{"formula": "FeCo₄Pt₃", "sg": "Immm, no. 71", "xc": "r2SCAN meta-GGA", "states at the Fermi level per eV per atom of its element (Fe 3d)": 0.53, "states at the Fermi level per eV per atom of its element (Co 3d)": 0.78, "states at the Fermi level per eV per atom of its element (Pt 5d)": 0.26}
{"formula": "NaFe₃Cl₁₂", "sg": "R3c, no. 161", "xc": "r2SCAN+U+rVV10", "states at the Fermi level per eV per atom of its element (Fe 3d)": 0.18, "states at the Fermi level per eV per atom of its element (Cl 3p)": 0.59}